Computed values

r²SCAN+rVV10 gives palladium germanide (PdGe4) in No. 125 a Ge–Ge nearest-neighbor distance of 2.58 angstrom and a nearest-neighbour bond length d(Pd–Ge) of 2.60 angstrom.
r²SCAN+rVV10 gives silver copper tantalum telluride (Ag2CuTaTe4) in No. 111 a nearest-neighbour bond length d(Cu–Te) of 2.56 angstrom, a nearest-neighbour bond length d(Ta–Te) of 2.68 angstrom and a nearest-neighbour bond length d(Ag–Te) of 2.75 angstrom.
r²SCAN+rVV10 predicts that potassium sodium tungsten sulfide (KNaWS4) in No. 11 has a nearest-neighbour bond length d(W–S) of 2.18 angstrom, a nearest-neighbour bond length d(Na–S) of 2.92 angstrom and a nearest-neighbour bond length d(K–S) of 3.16 angstrom.
r2SCAN gives Ti2ZnIn2 in Cmmm a nearest-neighbour bond length d(Ti–Zn) of 2.75 angstrom and an In–In nearest-neighbor distance of 2.96 angstrom.